Calculated properties

At the PBEsol+DMFT level, AuCo2La [R3m, No. 160] shows an electronic specific heat coefficient of 69.60 mJ/(mol K²). At the PBEsol+DMFT level, AlCoCu3Ti3 [C222, No. 21] shows an electronic specific heat coefficient of 35.888 mJ/(mol K²). According to PBEsol+DMFT, AlAuTi2 [I4/mmm, No. 139] has an electronic specific heat coefficient of 19.824 mJ/(mol K²). According to PBEsol+DMFT, CaTi2O4 [Cmcm] has an electronic specific heat coefficient of 10.549 mJ/(mol K²). According to PBEsol+DMFT, Co5Cu3Ni6Ru [P31m, No. 157] has an electronic specific heat coefficient of 131.52 mJ/(mol K²). At the PBEsol+DMFT level, Sc4FeZn3 [P4/mmm] shows an electronic specific heat coefficient of 14.112 mJ/(mol K²). According to PBEsol+DMFT, TiMo5AlAg [Pmm2] has an electronic specific heat coefficient of 19.920 mJ/(mol K²). According to PBEsol+DMFT, Au2RuV [P4/mmm, No. 123] has an electronic specific heat coefficient of 31.112 mJ/(mol K²). According to PBEsol+DMFT, L12 CoPt3 (+3.6% shear strain between [110] and [001]) has an electronic specific heat coefficient of 88.60 mJ/(mol K²). At the PBEsol+DMFT level, B2 CoGa (+3.6% uniaxial strain along [001], other dimensions held) shows an electronic specific heat coefficient of 5.164 mJ/(mol K²). According to PBEsol+DMFT, MoTa5 [C2/m, No. 12] has an electronic specific heat coefficient of 14.082 mJ/(mol K²). At the PBEsol+DMFT level, C4SiTiW2 [P3m1, No. 156] shows an electronic specific heat coefficient of 11.344 mJ/(mol K²). At the PBEsol+DMFT level, Al4V2Y [I4/mmm, No. 139] shows an electronic specific heat coefficient of 11.921 mJ/(mol K²). At the PBEsol+DMFT level, MgPdPt4Sb [P4/mmm, No. 123] shows an electronic specific heat coefficient of 5.271 mJ/(mol K²). According to PBEsol+DMFT, 1T-Se2V has an electronic specific heat coefficient of 11.913 mJ/(mol K²). According to PBEsol+DMFT, Co2Mg3 [P-3m1, No. 164] has an electronic specific heat coefficient of 35.040 mJ/(mol K²).